Calculated properties

[DFT (r2SCAN)] cubic Fe2GeNb (space group Fm-3m): energy above hull = 177 meV/atom, cohesive energy = 5.01 eV/atom, states at Fermi level = 0.29 per eV per atom, unenhanced Sommerfeld coefficient = 2.76 mJ/(mol K²), density = 8.72 g/cm³
[DFT (r2SCAN)] Sr2Ir4InGa3 (space group P-4m2): energy above hull = 57 meV/atom, cohesive energy = 4.85 eV/atom, states at Fermi level = 0.38 per eV per atom, unenhanced Sommerfeld coefficient = 8.9 mJ/(mol K²), density = 10.65 g/cm³, formation energy with spin-orbit coupling = -0.532 eV/atom
[r²SCAN+rVV10] tetragonal AgBaS2 (space group P4/mmm): energy above hull = 58 meV/atom, cohesive energy = 4.13 eV/atom, states at Fermi level = 0.26 per eV per atom, unenhanced Sommerfeld coefficient = 2.44 mJ/(mol K²), density = 5.00 g/cm³
[DFT (r2SCAN)] trigonal As2LaNi2Sr (space group P-3m1): energy above hull = 15 meV/atom, cohesive energy = 4.50 eV/atom, states at Fermi level = 0.30 per eV per atom, unenhanced Sommerfeld coefficient = 4.20 mJ/(mol K²), density = 6.49 g/cm³
[DFT (r2SCAN)] tetragonal InMg5Zn (space group P4/mmm): energy above hull = 67 meV/atom, cohesive energy = 1.81 eV/atom, states at Fermi level = 0.37 per eV per atom, unenhanced Sommerfeld coefficient = 6.09 mJ/(mol K²), density = 3.23 g/cm³
[DFT (r2SCAN)] trigonal Au2C3N3Sc8 (space group P-3m1): energy above hull = 114 meV/atom, cohesive energy = 5.91 eV/atom, states at Fermi level = 0.46 per eV per atom, unenhanced Sommerfeld coefficient = 17.4 mJ/(mol K²), density = 6.09 g/cm³, formation energy with spin-orbit coupling = -1.148 eV/atom
[DFT (r2SCAN)] Fe2Ni8As (space group C2/m): energy above hull = 82 meV/atom, cohesive energy = 4.57 eV/atom, states at Fermi level = 0.74 per eV per atom, unenhanced Sommerfeld coefficient = 19.2 mJ/(mol K²), density = 8.94 g/cm³
[r²SCAN+rVV10] monoclinic Bi4Pd2Sr3 (space group C2/m): energy above hull = 62 meV/atom, cohesive energy = 3.52 eV/atom, states at Fermi level = 0.21 per eV per atom, unenhanced Sommerfeld coefficient = 4.50 mJ/(mol K²), density = 7.88 g/cm³, formation energy with spin-orbit coupling = -0.731 eV/atom
[r²SCAN+rVV10] monoclinic La6Sb3Se2Te (space group C2/m): energy above hull = 17 meV/atom, cohesive energy = 5.31 eV/atom, states at Fermi level = 0.42 per eV per atom, unenhanced Sommerfeld coefficient = 12.0 mJ/(mol K²), density = 6.34 g/cm³, formation energy with spin-orbit coupling = -1.835 eV/atom
[DFT (r2SCAN)] monoclinic IrLa6Pt5 (space group C2/m): energy above hull = 38 meV/atom, cohesive energy = 6.08 eV/atom, states at Fermi level = 0.47 per eV per atom, unenhanced Sommerfeld coefficient = 13.4 mJ/(mol K²), density = 10.34 g/cm³, formation energy with spin-orbit coupling = -1.094 eV/atom
[DFT (r2SCAN)] tetragonal Au2CuPt (space group P4mm): energy above hull = 33 meV/atom, cohesive energy = 4.16 eV/atom, states at Fermi level = 0.34 per eV per atom, unenhanced Sommerfeld coefficient = 3.20 mJ/(mol K²), density = 17.56 g/cm³, formation energy with spin-orbit coupling = -0.056 eV/atom
[DFT (r2SCAN)] tetragonal La6ScY (space group P4/mmm): energy above hull = 31 meV/atom, cohesive energy = 3.94 eV/atom, states at Fermi level = 1.18 per eV per atom, unenhanced Sommerfeld coefficient = 22.24 mJ/(mol K²), density = 5.67 g/cm³
[DFT (r2SCAN)] ZrNbC2 (space group P4/mmm): energy above hull = 33 meV/atom, cohesive energy = 7.65 eV/atom, states at Fermi level = 0.30 per eV per atom, unenhanced Sommerfeld coefficient = 2.80 mJ/(mol K²), density = 7.15 g/cm³
[DFT (r2SCAN)] Sr2CuAu3Sn4 (space group P-4m2): energy above hull = 12 meV/atom, cohesive energy = 3.61 eV/atom, states at Fermi level = 0.35 per eV per atom, unenhanced Sommerfeld coefficient = 8.3 mJ/(mol K²), density = 8.85 g/cm³, formation energy with spin-orbit coupling = -0.537 eV/atom
[DFT (r2SCAN)] tetragonal Sb2ScTi2Zr (space group I4mm): energy above hull = 0.0 meV/atom, cohesive energy = 4.80 eV/atom, states at Fermi level = 0.45 per eV per atom, unenhanced Sommerfeld coefficient = 6.42 mJ/(mol K²), density = 6.31 g/cm³, formation energy with spin-orbit coupling = -0.771 eV/atom
[DFT (r2SCAN)] Ba6Os2ON6 (space group R-3): energy above hull = 0.0 meV/atom, cohesive energy = 4.99 eV/atom, states at Fermi level = 0.26 per eV per atom, unenhanced Sommerfeld coefficient = 9.2 mJ/(mol K²), density = 6.62 g/cm³, formation energy with spin-orbit coupling = -0.985 eV/atom
[DFT (r2SCAN)] tetragonal Au12Cu3Zn (space group P4/mmm): energy above hull = 16 meV/atom, cohesive energy = 3.44 eV/atom, states at Fermi level = 0.28 per eV per atom, unenhanced Sommerfeld coefficient = 10.6 mJ/(mol K²), density = 16.74 g/cm³, formation energy with spin-orbit coupling = -0.060 eV/atom
[DFT (r2SCAN)] hexagonal DyInRh (space group P-62m): energy above hull = 6 meV/atom, states at Fermi level = 0.59 per eV per atom, unenhanced Sommerfeld coefficient = 4.14 mJ/(mol K²), density = 10.05 g/cm³
[DFT (r2SCAN)] tetragonal Ir5MgZr4 (space group P4/mmm): energy above hull = 87 meV/atom, cohesive energy = 6.84 eV/atom, states at Fermi level = 0.54 per eV per atom, unenhanced Sommerfeld coefficient = 12.7 mJ/(mol K²), density = 12.93 g/cm³, formation energy with spin-orbit coupling = -0.815 eV/atom
[DFT (r2SCAN)] orthorhombic C2TiV2 (space group Immm): energy above hull = 13 meV/atom, cohesive energy = 6.58 eV/atom, states at Fermi level = 0.36 per eV per atom, unenhanced Sommerfeld coefficient = 4.25 mJ/(mol K²), density = 5.22 g/cm³
[r²SCAN+rVV10] monoclinic Nb2Te6Ti (space group C2/m): energy above hull = 23 meV/atom, cohesive energy = 4.34 eV/atom, states at Fermi level = 0.50 per eV per atom, unenhanced Sommerfeld coefficient = 10.62 mJ/(mol K²), density = 6.76 g/cm³, formation energy with spin-orbit coupling = -0.615 eV/atom
[DFT (r2SCAN)] cubic AuMgPdZr (space group F-43m): energy above hull = 8 meV/atom, cohesive energy = 4.39 eV/atom, states at Fermi level = 0.60 per eV per atom, unenhanced Sommerfeld coefficient = 5.64 mJ/(mol K²), density = 9.65 g/cm³, formation energy with spin-orbit coupling = -0.680 eV/atom
[r²SCAN+rVV10] VS4At (space group P-1): energy above hull = 24 meV/atom, states at Fermi level = 0.23 per eV per atom, unenhanced Sommerfeld coefficient = 3.18 mJ/(mol K²), density = 4.14 g/cm³, formation energy with spin-orbit coupling = -0.531 eV/atom
[r²SCAN+rVV10] tetragonal Ag5La4Sb7 (space group I-42m): energy above hull = 44 meV/atom, cohesive energy = 4.06 eV/atom, states at Fermi level = 0.16 per eV per atom, unenhanced Sommerfeld coefficient = 6.1 mJ/(mol K²), density = 7.76 g/cm³, formation energy with spin-orbit coupling = -0.794 eV/atom